[r²SCAN+rVV10] LaSnSe in P4/nmm: wavelength of the dip in reflectivity = 570 nm, minimum reflectance of the dip = 30 %
[r2SCAN] TiAg4Zn5 in P4/mmm: wavelength of the dip in reflectivity = 400 nm, minimum reflectance of the dip = 54 %
[r2SCAN] Sr2PtRhN2 in Pmmm: wavelength of the dip in reflectivity = 550 nm, minimum reflectance of the dip = 31 %
[r2SCAN] SrAg6Ge2 in P4/mmm: wavelength of the dip in reflectivity = 570 nm, minimum reflectance of the dip = 58 %
[r2SCAN] LaMgAgZn in F-43m: wavelength of the dip in reflectivity = 510 nm, minimum reflectance of the dip = 49 %
[r2SCAN] ordered Zr0.25Ti0.75Fe in P4/mmm: wavelength of the dip in reflectivity = 500 nm, minimum reflectance of the dip = 47 %
[r2SCAN] Dy6Zn23 in Fm-3m: wavelength of the dip in reflectivity = 480 nm, minimum reflectance of the dip = 56 %
[r2SCAN] La2PtAg in P4/mmm: wavelength of the dip in reflectivity = 720 nm, minimum reflectance of the dip = 41 %
[r2SCAN] TiCoPtAl in F-43m: wavelength of the dip in reflectivity = 440 nm, minimum reflectance of the dip = 48 %
[r2SCAN] Sc2Ni2Si in Immm: wavelength of the dip in reflectivity = 550 nm, minimum reflectance of the dip = 45 %
[r2SCAN] YScIn2 in P4/mmm: wavelength of the dip in reflectivity = 670 nm, minimum reflectance of the dip = 47 %
[r2SCAN] Na4AuSn in Fmmm: wavelength of the dip in reflectivity = 580 nm, minimum reflectance of the dip = 40 %
[r2SCAN] Ba6Au5 in Immm: wavelength of the dip in reflectivity = 390 nm, minimum reflectance of the dip = 14 %
[r²SCAN+rVV10] Fr2CuO2 in I4/mmm: wavelength of the dip in reflectivity = 510 nm, minimum reflectance of the dip = 5 %
[r2SCAN] TaZnAl4 in Pmmm: wavelength of the dip in reflectivity = 670 nm, minimum reflectance of the dip = 60 %
[r2SCAN] Au2Zn2Ga in Pmmn: wavelength of the dip in reflectivity = 450 nm, minimum reflectance of the dip = 62 %
[r2SCAN] Y5Ir4Zn in P4/mmm: wavelength of the dip in reflectivity = 430 nm, minimum reflectance of the dip = 34 %
[r²SCAN+U] LaMnO3 in Pm-3m: wavelength of the dip in reflectivity = 500 nm, minimum reflectance of the dip = 3 %
[r2SCAN] Sr4Zn3Si5 in P-6m2: wavelength of the dip in reflectivity = 460 nm, minimum reflectance of the dip = 38 %
[r2SCAN] LaRhBi in P-62m: wavelength of the dip in reflectivity = 720 nm, minimum reflectance of the dip = 46 %
[r2SCAN] Pd2InO4 in I41/a: wavelength of the dip in reflectivity = 660 nm, minimum reflectance of the dip = 20 %
[r2SCAN] BaSr2Mg3 in P4/mmm: wavelength of the dip in reflectivity = 670 nm, minimum reflectance of the dip = 50 %
[r2SCAN] Mg4IrBi in C2/c: wavelength of the dip in reflectivity = 530 nm, minimum reflectance of the dip = 44 %
[r2SCAN] BaMgCuGa in R3m: wavelength of the dip in reflectivity = 460 nm, minimum reflectance of the dip = 40 %